DFT results

| Compound | Space group | Theory | Total magnetic moment [μB per formula unit] |
|---|---|---|---|
| SnNbO₃F | Cc | DFT-HSE06 | 0.00 |